| Crystal | Symmetry | Functional | Total magnetic moment [μB/formula unit] |
|---|---|---|---|
| Y4Si3 | I-43d | r2SCAN meta-GGA | 0.00 |